First-principles data

We ran r²SCAN on Sr2NiIn2Sn4 [I4/mmm] and found that its average QTAIM atomic volume of Sr is 19.7 Å³, its average QTAIM atomic volume of Ni is 16.2 Å³, its average QTAIM atomic volume of In is 27.1 Å³ and its average QTAIM atomic volume of Sn is 31.3 Å³.
We ran r²SCAN on Ba2Ga2O5 [Imma] and found that its lowest q = 0 optical phonon frequency ν_opt (minus sign if imaginary) is -194.6 1/cm.